compound  space group  method  result
ordered Al0.5In0.5N  P3m1, #156  GGA-PBE  cell volume V (4 atoms) 52.91 Å³; volume per atom 13.23 Å³
YZnSn2  P4/nmm, #129  HSE06 hybrid DFT  volume of the unit cell 186.0 Å³; number of formula units Z 2
zinc metasilicate (ZnSiO3)  Pmma, #51  r2SCAN+rVV10  unit cell volume 111.1 Å³; number of atoms in the cell 10
Ca2Al3O6  I-43m, #217  HSE06 hybrid DFT  unit cell volume 725.6 Å³; number of formula units Z 4
Ga2BiAs  I-42d  r2SCAN+rVV10  unit-cell volume (Z = 4) 425.8 Å³
rock-salt strontium sulfide  Fm-3m, #225  TPSS  unit cell volume 221.9 Å³; number of atoms in the cell 8
Sr2NbIrO6  Fm-3m, #225  GGA-PBEsol  cell volume (40 atoms) 500.2 Å³
Mg6Cu16Si7  Fm-3m  r2SCAN meta-GGA  unit cell volume 1554 Å³; number of formula units Z 4; volume per atom 13.40 Å³
Ra6Ni2O9  I4/m, #87  r2SCAN+U  conventional cell volume (34 atoms) 655.5 Å³; volume per atom 19.28 Å³
Ba2Bi2Se7  Imma, #74  r2SCAN meta-GGA  unit-cell volume (44 atoms) 1433 Å³
L11 PdAg  R-3m  PET-MAD-S 1.6 (machine-learned potential)  volume of the unit cell (hexagonal axes, 6 atoms) 96.19 Å³
Cs2YbCl4  I4/mmm  DFT-LDA  cell volume (14 atoms) 450.2 Å³
ordered AlAs0.4Sb0.6  R-3m, #166  GGA-PBEsol  volume of the conventional unit cell (hexagonal axes) 631.5 Å³; number of atoms in the cell 30; volume per atom 21.05 Å³
sodium zinc antimonide (NaZnSb)  P-6m2, #187  r2SCAN meta-GGA  conventional cell volume (3 atoms) 82.15 Å³
Rh3Se8  R-3, #148  r2SCAN meta-GGA  unit cell volume (hexagonal axes) 654.4 Å³; number of atoms in the cell 33; volume per atom 19.83 Å³
Sc2InAlN4  Cm, #8  PET-OMat-S (machine-learned potential)  volume of the unit cell 178.5 Å³; number of atoms in the cell 16
Ni2Pd2Bi3Sb  Pmm2, #25  r2SCAN meta-GGA  volume of the unit cell 163.8 Å³; number of atoms in the cell 8
La2RhGa4Ge2  I4/mmm, #139  GGA-PBEsol  unit cell volume 370.7 Å³; number of atoms in the cell 18; volume per atom 20.59 Å³
yttrium monosilicide (YSi)  Fm-3m, #225  r2SCAN+rVV10  cell volume (8 atoms) 196.9 Å³
CeNi2B2C  I4/mmm  GGA-PBEsol  unit-cell volume (12 atoms) 130.3 Å³
RbLi2Sb  Pmmn, #59  r2SCAN+rVV10  cell volume V (Z = 2) 232.6 Å³
ReSSe  P-6m2  r2SCAN+rVV10  cell volume (6 atoms) 116.3 Å³
ordered AlAs0.5P0.5  P-4m2, #115  PBEsol+D3  cell volume V (4 atoms) 86.68 Å³
Pd5Al  Pmmn  HSE06 hybrid DFT  volume of the unit cell 175.6 Å³; number of atoms in the cell 12
manganese selenide (MnSe)  I-4m2, #119  GGA-PBE  cell volume (4 atoms) 97.88 Å³; volume per atom 24.47 Å³
CaCrH6  R-3, #148  HSE06 hybrid DFT  unit-cell volume (hexagonal axes, Z = 3) 207.0 Å³
Ca5Cl2Br8  P4/n  GGA-PBE  volume of the conventional unit cell (30 atoms) 858.7 Å³
ScAl3N4  P3m1, #156  r2SCAN+rVV10  conventional cell volume 90.60 Å³; number of formula units Z 1; volume per atom 11.33 Å³
AlGaS2Se  Cmc2_1, #36  r2SCAN+D3(BJ)  volume of the conventional unit cell (Z = 4) 410.3 Å³
LuSeCl  P21/m  GGA-PBE  unit cell volume (Z = 2) 202.4 Å³
Ni2BiS  Fmm2  r2SCAN+rVV10  volume of the unit cell (Z = 16) 1103 Å³; volume per atom 17.23 Å³
Sn2GeSi4C3  Cm  r2SCAN meta-GGA  unit cell volume (20 atoms) 309.0 Å³